Calculated properties

With DFT (r2SCAN), we obtain for hexagonal ThRhSn (P-62m, hexagonal) a volume of the conventional unit cell (9 atoms) of 203.3 Å³ and a volume per atom of 22.59 Å³.
With DFT (r2SCAN), we obtain for orthorhombic KTl2Cl3 (Cmmm, orthorhombic) a volume of the conventional unit cell (12 atoms) of 372.5 Å³ and a volume per atom of 31.04 Å³.
Calculations on Ga15RuN16 (Cm) with DFT (r2SCAN) yield a unit cell volume of 734.7 Å³, a number of formula units Z of 2 and a volume per atom of 11.48 Å³.
With CHGNet 0.3.0 (machine-learned potential), we obtain for tetragonal TiSn3O8 (I-42m, tetragonal) a unit cell volume (24 atoms) of 276.0 Å³ and a volume per atom of 11.50 Å³.
With DFT-PBE, we obtain for Pd2Si (P-62m) a cell volume V of 129.8 Å³ and a number of atoms in the cell of 9.
With DFT-PBEsol, we obtain for tetragonal Nb5Cu (P4/mmm, tetragonal) a unit cell volume (Z = 1) of 99.30 Å³.
Calculations on monoclinic PtAg5 (C2/m, monoclinic) with optPBE-vdW yield a volume of the unit cell (12 atoms) of 210.1 Å³ and a volume per atom of 17.51 Å³.
With PBE+U, we obtain for BaScNiF7 (C2/c) a volume of the unit cell (Z = 4) of 574.4 Å³.
Calculations on tetragonal ZnBiSb (P41212, tetragonal) with DFT (r2SCAN) yield a unit cell volume (24 atoms) of 797.5 Å³.
With rigid-ion Morse (force field), we obtain for Rh2O3(II)-type ferric oxide (Pbcn, orthorhombic) a cell volume (Z = 4) of 184.5 Å³.
Calculations on rock-salt TaC (Fm-3m) with AM05 yield a volume of the unit cell of 87.23 Å³ and a number of formula units Z of 4.
With DFT (r2SCAN), we obtain for monoclinic CuHg2GaTe2S2 (C2, monoclinic) a unit cell volume (Z = 2) of 421.7 Å³.
Calculations on orthorhombic Zr2TiCo3 (Imma, orthorhombic) with DFT (r2SCAN) yield a volume of the unit cell of 371.8 Å³ and a number of formula units Z of 4.
Calculations on RbCu3SSe (P3m1) with PET-OMAD-S (machine-learned potential) yield a conventional cell volume of 152.4 Å³ and a number of formula units Z of 1.
Calculations on monoclinic Ga(NO2)(NO3)4 (C2, monoclinic) with r2SCAN+rVV10 yield a cell volume (Z = 2) of 485.2 Å³.
With r2SCAN+rVV10, we obtain for monoclinic C15H20N2O (Cc, monoclinic) a conventional cell volume (152 atoms) of 1281 Å³.
With SevenNet-l3i5 (machine-learned potential), we obtain for orthorhombic WMnO4 (Cmmm, orthorhombic) a unit cell volume (12 atoms) of 145.0 Å³ and a volume per atom of 12.08 Å³.
Calculations on monoclinic IrRhAl6 (C2/m, monoclinic) with SOGGA11 yield a unit cell volume of 498.3 Å³ and a number of formula units Z of 4.
Calculations on rhombohedral ScTiH4 (R-3m, rhombohedral) with r2SCAN+rVV10 yield a unit-cell volume (hexagonal axes) of 142.7 Å³, a number of atoms in the cell of 18 and a volume per atom of 7.930 Å³.
Calculations on monoclinic K2InPu3O12 (C2, monoclinic) with DFT (r2SCAN) yield a cell volume of 654.1 Å³ and a number of atoms in the cell of 36.
With r2SCAN+rVV10, we obtain for tetragonal BaThZn4Si4 (P4/mmm, tetragonal) a conventional cell volume (10 atoms) of 198.9 Å³.
With PET-OMat-S (machine-learned potential), we obtain for triclinic zinc monoantimonide (P-1, triclinic) a unit cell volume of 108.8 Å³ and a number of atoms in the cell of 4.
Calculations on Ca4AuZn (P4/mmm) with DFT (LDA) yield a cell volume V (6 atoms) of 163.7 Å³.
With TM, we obtain for tetragonal LaFeNiSi2 (I-4m2, tetragonal) a unit cell volume of 157.6 Å³, a number of formula units Z of 2 and a volume per atom of 15.76 Å³.
Calculations on monoclinic La4PtAu3Ge8 (Cm, monoclinic) with DFT (r2SCAN) yield a volume of the conventional unit cell (Z = 2) of 701.2 Å³.
Calculations on rhombohedral Zr2Cu3In2 (R-3m, rhombohedral) with BEEF-vdW yield a conventional cell volume (hexagonal axes, Z = 3) of 405.4 Å³ and a volume per atom of 19.30 Å³.
With SevenNet-0 (machine-learned potential), we obtain for brookite titanium dioxide a unit cell volume (24 atoms) of 265.4 Å³ and a volume per atom of 11.06 Å³.
With PET-OMAD-S (machine-learned potential), we obtain for Nb3Au (Pm-3n) a volume of the unit cell of 138.5 Å³ and a number of atoms in the cell of 8.
Calculations on Ti7Al3B20 (P6/mmm) with DFT (r2SCAN) yield a unit-cell volume of 255.0 Å³, a number of formula units Z of 1 and a volume per atom of 8.500 Å³.
With DFT (r2SCAN), we obtain for monoclinic Cs3Bi3SeS5 (Cm, monoclinic) a unit cell volume of 752.2 Å³ and a number of formula units Z of 2.
Calculations on monoclinic BiSbTe3 (P2/m, monoclinic) with PET-MAD-S 1.6+D3(BJ) (machine-learned potential) yield a unit-cell volume (Z = 2) of 339.7 Å³.
With rev-vdW-DF2, we obtain for trigonal CrMo2O8 (P-3m1, trigonal) a volume of the conventional unit cell (11 atoms) of 160.4 Å³.